Crystal, Space group, Case, Method, Remark, Result
WSe₄At, "P1̄, #2", -, r2SCAN+rVV10, -, E_f -0.27 eV atom⁻¹
cubic SrTiO₃(110)/rhombohedral CaPtF₆(011̄2), -, -, r2SCAN+rVV10 with HSE06 band edges, -, valence band step from CaPtF₆ to SrTiO₃ 1.66 eV; conduction band step from CaPtF₆ to SrTiO₃ 0.347 eV
CrZnF₅, "C2/c, #15", -, r2SCAN+U, -, volume 12.1 Å3/atom
CuPt₅Ni₂Y₂, "P4/mbm, #127", -, r²SCAN, -, main component Vzz of the EFG tensor at Y -3.30 ×10²¹ V/m²; yttrium electric field gradient (EFG) asymmetry parameter 0.61; main component Vzz of the EFG tensor at Ni 0.49 ×10²¹ V/m²; unsigned quadrupole coupling constant (QCC) of Ni 1.94 MHz; max. NQR freq. (Ni) 1.06 MHz
alpha-Al₂O₃, -, N(O)–Cl(O) pair, r²SCAN, -, (+/2+) charge transition level above the VBM 0.18 eV; (0/+) charge transition level above the VBM 1.91 eV
MgScO₄B, "Pmc2₁, #26", -, r²SCAN, -, largest linear electro-optic coefficient 2.21 pm/V; maximum n³r 12.8 pm/V; largest n³r divided by the dielectric constant along the field 1.42 pm/V
wurtz-stannite GaCd₂AgSe₄, -, -, r2SCAN+SOC, "The undoped crystal's own electrons and holes change the coefficient by 10 μV/K or more up to 10¹⁸ per cm³ at 900 K, and the second set's often at heavier doping and lower temperature too. Those values hang on the gap, and on giving electrons and holes the same relaxation time. r2SCAN usually makes a gap too narrow. HSE06 gives these bands a gap of 1.46 eV", "σ/τ (undoped, 600 K) 0.00034 ×10¹⁸ per Ω m s; σ/τ (undoped, 900 K) 0.015 ×10¹⁸ per Ω m s"
TiNp₂Tl₃S₆, "C2/m, #12", -, r2SCAN shifted to the HSE06 gap, -, calculated blueshift of the absorption onset from the bandgap 0.31 eV; direct absorption onset at α = 10 μm⁻¹ 1.65 eV; photovoltaic efficiency limit of a 0.5 μm film from direct optical transitions 23.4 %
Ru₂MoTi, "P4/mmm, #123", -, PET-MAD-S 1.6 (machine-learned potential), -, C44 81.39 GPa; νH 0.333; longitudinal acoustic velocity (polycrystalline average) 5.430 km s⁻¹; transverse acoustic velocity vT in polycrystalline form 2.718 km s⁻¹; ΘD (elastic) 371.3 K
Al₃PtTaTi, "Amm2, #38", -, MACE-MPA-0 (machine-learned potential), -, softest optical mode frequency at q = 0 (negative if unstable) 60.22 cm⁻¹
Pb₂MnB₂O₆, "C2/m, #12", -, r2SCAN+U shifted to the HSE06 gap, -, zero-frequency electronic refractive index 2.13; optical dielectric constant 4.54; optical constant n at 589 nm 2.20; static electronic birefringence 0.151; birefringence Δn at 589 nm 0.174; Vd 23
IrNiCa₂O₆, "C2/m, #12", -, r2SCAN+U shifted to the HSE06 gap, -, calculated blueshift of the absorption onset from the bandgap 0.22 eV; direct absorption onset at α = 10 μm⁻¹ 2.17 eV; direct optical absorption coefficient α at λ = 589 nm 5.7 per μm; photovoltaic efficiency limit of a 0.5 μm film from direct optical transitions 21.3 %